First-principles data

crystal; space group; case; theory; result
MgPb5Se2Te4; P3m1; -; PBEsol; electron effective mass m* 0.20 mₑ
rubidium hexafluoridobromate(V); R-3; -; r2SCAN shifted to the HSE06 gap; "refractive index n (λ → ∞) 1.71; ion-clamped dielectric constant 2.94; RI at 589 nm 1.76; long-wavelength refractive-index anisotropy 0.016; refractive-index anisotropy at 589 nm 0.014; V_d 23"
half-Heusler TmNiSb; -; -; r²SCAN; "electron polaron coupling constant α 0.212; electron polaron binding energy 5.1 meV; Fröhlich electron-phonon coupling parameter for holes 0.126; hole-polaron binding energy E_b 3.1 meV; effective mass of the hole polaron 0.32 mₑ; mean energy of the longitudinal polar phonons 24 meV"
Fe2RuGa; P4/mmm; -; r²SCAN; "plasma frequency 4.72 eV; Fermi-surface rms average of v_F 4.88 ×10⁵ m/s; ρ·λ 11.8 ×10⁻¹⁶ Ω m²; ω_p,min 4.00 eV; maximum plasma energy ħω_p 5.04 eV; best-axis ρλ 10.6 ×10⁻¹⁶ Ω m²"
A15 Mo3Ge; -; -; r²SCAN; "mean vibrational wavenumber of the Mo sublattice 197 cm⁻¹; mean vibrational wavenumber of the Ge sublattice 195 cm⁻¹"
KIn(TeO3)2; Pnma; -; r²SCAN; "electric field gradient V_zz at K 1.78 ×10²¹ V/m²; quadrupole asymmetry parameter for potassium 0.07; magnitude of the K quadrupole coupling constant 2.59 MHz; frequency of the uppermost K NQR line 1.30 MHz; electric field gradient V_zz at In -1.73 ×10²¹ V/m²; quadrupole asymmetry parameter for indium 0.91"
HgIn4As4Se; R3m; In vacancy, site 3a at 0 0 0.6; HSE06; "ε(+/0) − E_v 0.30 eV; E_c − ε(+/0) 0.00 eV"
BaMo2O5(SeO3)2; Cmc21; -; r²SCAN; incompressibility 54 GPa